Q: What does r²SCAN give for SrMg3GeN4 (space group I41/a)?
A: The 4s-projected electron count per Ge site in the occupied bands is 1.0, the DOS-weighted average of E − E_VBM over occupied Ge 4s states is -10.17 eV, the 4p-projected electron count per Ge site in the occupied bands is 1.2, the DOS-weighted average of E − E_VBM over occupied Ge 4p states is -3.47 eV, the 2p-projected electron count per N site in the occupied bands is 4.8 and the DOS-weighted average of E − E_VBM over occupied N 2p states is -1.73 eV.

Task: estimate the r²SCAN result for Hf4PdAu (space group P4/mmm).
Answer: 5d-projected electron count per Hf site in the occupied bands 3.0, Hf 5d-band center vs. EF (occupied states) -1.90 eV, 4d-projected electron count per Pd site in the occupied bands 9.2, Pd 4d-band center vs. EF (occupied states) -3.96 eV, 5d-projected electron count per Au site in the occupied bands 9.5 and Au 5d-band center vs. EF (occupied states) -5.40 eV

Q: What does r²SCAN give for Sc5Ag4Si6 (space group Immm)?
A: The 3d-projected electron count per Sc site in the occupied bands is 1.9, the Sc 3d-band center vs. EF (occupied states) is -2.24 eV, the 4d-projected electron count per Ag site in the occupied bands is 9.7, the Ag 4d-band center vs. EF (occupied states) is -6.12 eV, the 3p-projected electron count per Si site in the occupied bands is 3.3 and the Si 3p-band center vs. EF (occupied states) is -3.60 eV.

Task: estimate the r²SCAN result for Ra3Ti2O7 (space group I4/mmm).
Answer: 3d-projected electron count per Ti site in the occupied bands 2.0, DOS-weighted average of E − E_VBM over occupied Ti 3d states -2.67 eV, 2p-projected electron count per O site in the occupied bands 5.1 and DOS-weighted average of E − E_VBM over occupied O 2p states -1.75 eV